Computed values

| Compound | Space group | Functional | Result |
|---|---|---|---|
| C2 Ni1 Sc1 | P4/nmm | DFT (r2SCAN) | plasma energy 3.9 eV; root mean square Fermi speed 0.35 ×10⁶ m/s; coupling weighted logarithmic mean phonon energy 30 meV; coupling weighted root mean square phonon energy 43 meV; lambda times mean square phonon energy 900 meV²; phonon energy below which half of lambda lies 30 meV |
| Cu8 Si1 | I4/mmm | DFT (r2SCAN) | plasma energy 7.5 eV; root mean square Fermi speed 0.94 ×10⁶ m/s; states of both spins at Fermi level 0.28 per eV per atom; electron phonon coupling lambda 0.24; transport electron phonon coupling 0.25; phonon energy below which half of the transport coupling lies 18 meV |
| LaPdIn2 | Cmcm | DFT (r2SCAN) | plasma energy (a) 3.3 eV; plasma energy (b) 3.4 eV; plasma energy (c) 3.1 eV |
| Ir1 Si1 Zr1 | Pnma | PBEsol+SOC | plasma energy 2.7 eV; root mean square Fermi speed 0.27 ×10⁶ m/s; coupling weighted logarithmic mean phonon energy 18 meV; coupling weighted root mean square phonon energy 23 meV; lambda times mean square phonon energy 280 meV²; phonon energy below which half of lambda lies 15 meV |
| Nb7Ru6B8 | P6/m | DFT (r2SCAN) | plasma energy (a) 1.7 eV; plasma energy (c) 3.7 eV |
| cubic Laves phase HfW2 | - | PBEsol+SOC | plasma energy 4.7 eV; root mean square Fermi speed 0.60 ×10⁶ m/s; coupling weighted logarithmic mean phonon energy 17 meV; coupling weighted root mean square phonon energy 18 meV; lambda times mean square phonon energy 66 meV²; phonon energy below which half of lambda lies 18 meV |
| tau-boride Ti3Ni20B6 | - | DFT (r2SCAN) | plasma energy 2.6 eV; root mean square Fermi speed 0.18 ×10⁶ m/s; coupling weighted logarithmic mean phonon energy 27 meV; coupling weighted root mean square phonon energy 35 meV; lambda times mean square phonon energy 380 meV²; phonon energy below which half of lambda lies 25 meV |
| Ag4Zn5 | I4/mmm | DFT (r2SCAN) | plasma energy (a) 8.9 eV; plasma energy (c) 9.0 eV |
| β1-Cu3Al | Fm-3m | DFT (r2SCAN) | plasma energy 9.3 eV; root mean square Fermi speed 1.24 ×10⁶ m/s; coupling weighted logarithmic mean phonon energy 12 meV; coupling weighted root mean square phonon energy 20 meV; lambda times mean square phonon energy 110 meV²; phonon energy below which half of lambda lies 12 meV |
| Au1 La1 Sb2 | P4/nmm | DFT (r2SCAN) | plasma energy (a) 5.5 eV; plasma energy (c) 1.3 eV |
| Ni4 Pd5 | I4/mmm | DFT-PBEsol | plasma energy (carriers by spin, majority) 4.7 eV; states at Fermi level (carriers by spin, majority) 0.23 per eV per atom; electron phonon coupling lambda (carriers by spin, majority) 0.12; transport electron phonon coupling (carriers by spin, majority) 0.10; plasma energy (carriers by spin, minority) 3.8 eV; states at Fermi level (carriers by spin, minority) 1.62 per eV per atom |
| Pt8 Ti1 | I4/mmm | PBEsol+SOC | plasma energy 4.7 eV; root mean square Fermi speed 0.36 ×10⁶ m/s; states of both spins at Fermi level 0.96 per eV per atom; electron phonon coupling lambda 0.32; transport electron phonon coupling 0.33; phonon energy below which half of the transport coupling lies 14 meV |